DFT results

## LuCo2B2C (I4/mmm)
r2SCAN meta-GGA results
total magnetic moment: 0.00 μB per formula unit

## Gd6Ti2B5 (R-3m, rhombohedral)
PBE+U results
remark: another spin order may be lower
total magnetic moment: 46.50 μB per formula unit